Q: What does r2SCAN+rVV10 give for Tl$_{3}$SeF (space group P2$_{1}$/m)?
A: The electric field gradient V$_{zz}$ at Se is 7.67 ×10²¹ V/m², the EFG asymmetry (Se) is 0.22, the electric field gradient V$_{zz}$ at F is 2.09 ×10²¹ V/m² and the EFG asymmetry (F) is 0.78.

Q: What does r²SCAN give for Zr$_{2}$Ga$_{3}$ (space group Fdd2)?
A: The electric field gradient V$_{zz}$ at Zr is -1.85 ×10²¹ V/m², the EFG asymmetry (Zr) is 0.87, the magnitude of the Zr quadrupole coupling constant is 7.85 MHz and the maximum zirconium nuclear quadrupole resonance (NQR) frequency is 2.12 MHz.

Q: What does r²SCAN give for SrScAu (space group P4/nmm)?
A: The electric field gradient V$_{zz}$ at Sr is -1.04 ×10²¹ V/m², the EFG asymmetry (Sr) is 0.00, the magnitude of the Sr quadrupole coupling constant is 7.68 MHz, the maximum strontium nuclear quadrupole resonance (NQR) frequency is 1.28 MHz, the electric field gradient V$_{zz}$ at Sc is 1.17 ×10²¹ V/m² and the EFG asymmetry (Sc) is 0.00.

Q: What does r²SCAN give for YCuZn (space group Pnma)?
A: The electric field gradient V$_{zz}$ at Y is 2.22 ×10²¹ V/m², the EFG asymmetry (Y) is 0.38, the electric field gradient V$_{zz}$ at Cu is 4.38 ×10²¹ V/m², the EFG asymmetry (Cu) is 0.25, the magnitude of the Cu quadrupole coupling constant is 23.3 MHz and the maximum copper nuclear quadrupole resonance (NQR) frequency is 11.8 MHz.

Task: estimate the r2SCAN+rVV10 result for C$_{17}$H$_{9}$F$_{4}$N (space group P$\bar{1}$).
Answer: electric field gradient V$_{zz}$ at N -7.98 ×10²¹ V/m², EFG asymmetry (N) 0.11, magnitude of the N quadrupole coupling constant 3.95 MHz and maximum nitrogen nuclear quadrupole resonance (NQR) frequency 3.06 MHz

Q: What does r²SCAN give for NiIrCuGa (space group Pmmm)?
A: The electric field gradient V$_{zz}$ at Ni is -2.50 ×10²¹ V/m², the EFG asymmetry (Ni) is 0.46, the magnitude of the Ni quadrupole coupling constant is 9.80 MHz, the maximum nickel nuclear quadrupole resonance (NQR) frequency is 5.07 MHz, the electric field gradient V$_{zz}$ at Cu is -2.41 ×10²¹ V/m² and the EFG asymmetry (Cu) is 0.72.

Q: What does r²SCAN give for LiVO$_{2}$(IO$_{3}$)$_{2}$ (space group P2$_{1}$/c)?
A: The electric field gradient V$_{zz}$ at Li is -0.078 ×10²¹ V/m², the EFG asymmetry (Li) is 0.66, the magnitude of the Li quadrupole coupling constant is 0.076 MHz, the maximum lithium nuclear quadrupole resonance (NQR) frequency is 0.040 MHz, the electric field gradient V$_{zz}$ at V is -4.74 ×10²¹ V/m² and the EFG asymmetry (V) is 0.39.

Task: estimate the r2SCAN+rVV10 result for C9H12ClN (space group P-1).
Answer: electric field gradient V$_{zz}$ at N -2.34 ×10²¹ V/m², EFG asymmetry (N) 0.15, magnitude of the N quadrupole coupling constant 1.16 MHz, maximum nitrogen nuclear quadrupole resonance (NQR) frequency 0.911 MHz, electric field gradient V$_{zz}$ at Cl -0.89 ×10²¹ V/m² and EFG asymmetry (Cl) 0.87

Task: estimate the r²SCAN result for Y$_{2}$Pt$_{4}$CuAl$_{3}$ (space group P$\bar{4}$m2).
Answer: electric field gradient V$_{zz}$ at Y 4.80 ×10²¹ V/m², EFG asymmetry (Y) 0.23, electric field gradient V$_{zz}$ at Cu -1.27 ×10²¹ V/m², EFG asymmetry (Cu) 0.00, magnitude of the Cu quadrupole coupling constant 6.74 MHz and maximum copper nuclear quadrupole resonance (NQR) frequency 3.37 MHz

Q: What does r²SCAN give for Y2Ta4Zn3N3 (space group C2/c)?
A: The electric field gradient V$_{zz}$ at Y is 8.61 ×10²¹ V/m² and the EFG asymmetry (Y) is 0.12.

Task: estimate the r2SCAN+rVV10 result for Sr$_{5}$SnTe$_{6}$ (space group C2/m).
Answer: electric field gradient V$_{zz}$ at Sn -0.192 ×10²¹ V/m² and EFG asymmetry (Sn) 0.24

Task: estimate the r2SCAN+U result for Ra2AmWO6 (space group Fm-3m).
Answer: electric field gradient V$_{zz}$ at Ra -0.07 ×10²¹ V/m², EFG asymmetry (Ra) 0.00, electric field gradient V$_{zz}$ at W -0.22 ×10²¹ V/m², EFG asymmetry (W) 0.00, electric field gradient V$_{zz}$ at O 0.52 ×10²¹ V/m² and EFG asymmetry (O) 0.02

Q: What does r²SCAN give for Sc$_{6}$Ge$_{2}$Se$_{3}$S (space group C2/m)?
A: The electric field gradient V$_{zz}$ at Ge is -0.43 ×10²¹ V/m², the EFG asymmetry (Ge) is 0.12, the magnitude of the Ge quadrupole coupling constant is 2.04 MHz, the maximum germanium nuclear quadrupole resonance (NQR) frequency is 0.340 MHz, the electric field gradient V$_{zz}$ at S is -0.72 ×10²¹ V/m² and the EFG asymmetry (S) is 0.52.

Q: What does r²SCAN give for Hf$_{6}$RuIr$_{5}$ (space group P2/m)?
A: The electric field gradient V$_{zz}$ at Ru is 5.19 ×10²¹ V/m², the EFG asymmetry (Ru) is 0.46, the magnitude of the Ru quadrupole coupling constant is 57.7 MHz and the maximum ruthenium nuclear quadrupole resonance (NQR) frequency is 16.7 MHz.

Q: What does r²SCAN give for Y2Cu2Si (space group C2/c)?
A: The electric field gradient V$_{zz}$ at Si is -0.49 ×10²¹ V/m².

Task: estimate the r²SCAN result for HfNbNi6 (space group P-6m2).
Answer: electric field gradient V$_{zz}$ at Hf -9.74 ×10²¹ V/m², EFG asymmetry (Hf) 0.00, magnitude of the Hf quadrupole coupling constant 794 MHz, maximum hafnium nuclear quadrupole resonance (NQR) frequency 170 MHz, electric field gradient V$_{zz}$ at Nb -6.00 ×10²¹ V/m² and EFG asymmetry (Nb) 0.00